Simulation summary

- Nb3ZnC2 in P63/mmc: r2SCAN Nb 4d orbital occupancy per atom 4.1, Nb 4d-band center vs. E_F (occupied states) -3.39 eV, Zn 3d orbital occupancy per atom 9.9, Zn 3d-band center vs. E_F (occupied states) -6.77 eV, C 2p orbital occupancy per atom 3.2, C 2p-band center vs. E_F (occupied states) -4.65 eV
- TaZr3Si2 in Fmm2: r2SCAN interband part of Im ε(ω) at a photon energy of 0.5 eV 53, interband part of Im ε(ω) at a photon energy of 0.75 eV 42, interband part of Im ε(ω) at a photon energy of 1 eV 34, interband part of Im ε(ω) at a photon energy of 1.25 eV 30, interband part of Im ε(ω) at a photon energy of 1.5 eV 28, interband part of Im ε(ω) at a photon energy of 2 eV 22
- RuSc2GeSi in C2/m: r2SCAN shear modulus μ 71.8 GPa, modulus of elasticity in tension 181 GPa, Poisson ratio (ν) 0.26, calculated density 5.54 g/cm³, bulk modulus 124 GPa, elastic anisotropy index Aᵁ 0.17
- Cd5OS4 in I-4m2: HSE06 computed band gap 1.80 eV
- Ga2InCoO6 in C2/c: r2SCAN+U (remark: without LO-TO splitting) highest phonon wavenumber at q = 0 (without LO–TO splitting) 724 cm-1
- Sc4Ba3O9 in R-3, conduction electrons: r2SCAN + spin-orbit coupling thermoelectric power at 900 K and a carrier density of 1e+18 cm⁻³ -787 μV/K, thermoelectric power at 900 K and a carrier density of 1e+19 cm⁻³ -589 μV/K, thermoelectric power at 900 K and a carrier density of 1e+20 cm⁻³ -390 μV/K, thermoelectric power at 900 K and a carrier density of 1e+21 cm⁻³ -190 μV/K
- NbHfSe2Te2 in P-3m1: r2SCAN+rVV10 density of states within about 0.2 eV of the Fermi energy 0.454 states/eV per atom
- V4O9 in C2/m: r2SCAN+D4 (remark: the magnetic order is undecided) magnetic moment 0.15 Bohr magnetons per atom
- Rh2LiGe in Fm-3m: r2SCAN (remark: metallic, and in good metals electrons carry most of the heat) κ_el at 300 K from the Wiedemann–Franz relation 210 W/mK, bulk-to-shear modulus ratio 1.86, longitudinal sound velocity 5.85 km/s, transverse acoustic velocity 3.27 km/s, average speed of sound 3.64 km/s, Debye temperature T_D 466 K, minimal lattice thermal conductivity (k_min) 1.3 W/mK
- Be2Ho2SiO7 in P-421m, p-type carriers: HSE06 (remark: The holes are so heavy that they may hop rather than move in bands, which the calculation assumes) maximum power factor divided by relaxation time at 300 K 16 ×10¹⁰ W/(m K² s), maximum power factor divided by relaxation time at 600 K 17 ×10¹⁰ W/(m K² s), maximum power factor divided by relaxation time at 900 K 17 ×10¹⁰ W/(m K² s)
- SnPb3Se2Te2 in P4/mmm, uniaxial ε_[110] = +1.5%, ε_⊥ = 0: PBEsol total energy per atom referenced to zero strain 2.668 meV per atom, tension-positive uniaxial stress 1.839 GPa
- AuPt6Cr in P4/mmm, treated as non-magnetic: WC density of states within about 0.4 eV of the Fermi energy 1.258 states/eV per atom
- Mg8Te7O in P3m1: HSE06 computed band gap 1.58 eV
- Ir4Cu3 in I4/mmm: r2SCAN atomic volume 13.3 Å³/atom
- Zn6Ca2Ge3 in P-62m: r2SCAN CIELAB lightness L* 77, a* (CIELAB colour) 0.00, CIE b* -6, CIELAB chroma C* 6
- CdBaGe in P63/mmc: r2SCAN ρλ product along the least favorable axis 398 ×10⁻¹⁶ Ω m²